Calculated properties

Formula & Symmetry & Functional & Result \\
\hline
Mn3 Te4 Ti2 & Cm, monoclinic & MACE-MPA-0 (machine-learned potential) & unit cell volume (Z = 2) 392.0 Å³; volume per atom 21.78 Å³ \\
Ge2 O6 Sn1 & C222, orthorhombic & DFT-LDA & conventional cell volume 312.0 Å³; number of atoms in the cell 18 \\
La1 Li1 Te2 & R-3m, rhombohedral & rev-vdW-DF2 & unit cell volume (hexagonal axes) 372.8 Å³; number of formula units Z 3 \\
Al1 Ir2 Si1 Sr2 & P4mm, tetragonal & mBEEF & cell volume 142.0 Å³; number of formula units Z 1 \\
ordered Sn0.25Si0.75 & Cm, monoclinic & SevenNet-0 (machine-learned potential) & cell volume 558.2 Å³; number of atoms in the cell 24 \\
wurtzite GaAs & P63mc, hexagonal & PET-OMAD-S+D3(BJ) (machine-learned potential) & unit-cell volume 87.91 Å³; number of atoms in the cell 4; volume per atom 21.98 Å³ \\
AuI & P63mc & DFT (PBE) & conventional cell volume (4 atoms) 139.1 Å³ \\
Pd5 V1 & Cmmm, orthorhombic & r2SCAN meta-GGA & volume of the conventional unit cell 176.2 Å³; number of atoms in the cell 12; volume per atom 14.68 Å³ \\
Si4 Ti1 V1 & Amm2, orthorhombic & DFT (PBEsol) & unit cell volume (12 atoms) 160.6 Å³ \\
Ga3 Ni1 Zr2 & R-3m, rhombohedral & DFT (PBEsol) & cell volume V (hexagonal axes) 284.5 Å³; number of formula units Z 3 \\
KNaIn2I2Br2 & P2/m & DFT-LDA & volume of the unit cell 273.0 Å³; number of atoms in the cell 8 \\
C10H8O2 & P-1, triclinic & r2SCAN+rVV10 & conventional cell volume 342.0 Å³; number of formula units Z 2 \\